First-principles data

Within r²SCAN, a Sc substitutional on Hf complexed with an Y substitutional on Zr in HZO (HfZrO4) (Pc) (ordered alloy) is found to have a metastable E(0/−) - E_VBM of 0.09 eV and a metastable E(−/2−) - E_VBM of 0.30 eV.